First-principles data

When CaP$_6$Pt$_4$ (#148) is calculated with r2SCAN, the net magnetic moment is 0.0 μB/atom. When K2Ni2PuS4 (C2/m) is calculated with r2SCAN, the net magnetic moment is 0.0 μB/atom. When Cl$_3$Gd$_2$H$_2$I (#156) is calculated with r2SCAN+rVV10, the net magnetic moment is 0.0 μB/atom. We ran r2SCAN on SSc$_2$ (#129) and found that its net magnetic moment is 0.1 μB/atom. When N$_6$Zr$_5$ (#12) is calculated with r2SCAN, the net magnetic moment is 0.0 μB/atom. We ran r2SCAN on B$_6$Co$_{21}$Ti$_2$ (#225) and found that its net magnetic moment is 0.9 μB/atom. When Al$_3$Mn (#59) is calculated with r2SCAN, the net magnetic moment is 0.0 μB/atom. When Fe$_3$GeZn (#166) is calculated with r2SCAN, the net magnetic moment is 0.0 μB/atom. When Ti2MoHg (Fm-3m) is calculated with r2SCAN+rVV10, the net magnetic moment is 0.0 μB/atom. When LiGaCr4O8 (F-43m) is calculated with r2SCAN+U, the net magnetic moment is 0.0 μB/atom. We ran r2SCAN+U on CoMnO$_6$W (#163) and found that its net magnetic moment is 0.0 μB/atom. When Fe6SnSi (P4/mmm) (spins ferromagnetic) is calculated with LDA (VWN), the net magnetic moment is 1.3 μB/atom. When Ag$_8$Ga$_7$GdHg$_{16}$S$_{32}$ (#111) is calculated with r2SCAN (remark: the magnetic order is undecided), the net magnetic moment is 0.1 μB/atom. We ran SCAN on Co$_4$CuTa (#216) and found that its net magnetic moment is 0.9 μB/atom. When Se$_2$V (#164) (spins ferromagnetic) is calculated with LDA (remark: doubtful), the net magnetic moment is 0.0 μB/atom. When K$_3$NpO$_8$P$_2$ (#11) is calculated with r2SCAN+U, the net magnetic moment is 0.3 μB/atom. When GeNbO$_6$Sc (#61) is calculated with r2SCAN, the net magnetic moment is 0.0 μB/atom. When SrRuNi3O8 (R-3m) is calculated with PBEsol, the net magnetic moment is 0.1 μB/atom. We ran AM05 on Al$_2$Fe$_4$HfTi (#123) (1 + 1 superlattice) and found that its net magnetic moment is 0.2 μB/atom. We ran r2SCAN+rVV10 on CdFeSn (#129) and found that its net magnetic moment is 0.0 μB/atom. When AgKS$_3$U (#63) is calculated with r2SCAN+rVV10, the net magnetic moment is 0.3 μB/atom. When Co$_3$FeTi$_2$ (#166) is calculated with r2SCAN, the net magnetic moment is 0.8 μB/atom. We ran r2SCAN+D3(BJ) on HfS$_4$V (#10) and found that its net magnetic moment is 0.2 μB/atom. We ran r2SCAN on O$_6$SbTiTl (#149) and found that its net magnetic moment is 0.0 μB/atom. We ran r2SCAN on Mn$_5$Si (#12) and found that its net magnetic moment is 0.1 μB/atom. We ran r2SCAN on GeLiTe$_2$ (#2) and found that its net magnetic moment is 0.0 μB/atom. We ran r2SCAN on Co$_6$NiRh$_3$Ru$_4$ (#6) and found that its net magnetic moment is 1.0 μB/atom. When CaCe$_2$Rb$_3$Se$_6$ (#12) is calculated with r2SCAN+rVV10, the net magnetic moment is 0.0 μB/atom. When Sn$_3$Y$_5$ (#193) is calculated with PBE, the net magnetic moment is 0.0 μB/atom. We ran r2SCAN on Li$_3$O$_4$Ru (#13) and found that its net magnetic moment is 0.0 μB/atom. We ran r2SCAN on Gd3RuO7 (Cmc21) (remark: the magnetic order is undecided) and found that its net magnetic moment is 0.6 μB/atom. When BaF$_7$VZn (#14) is calculated with r2SCAN+U, the net magnetic moment is 0.2 μB/atom.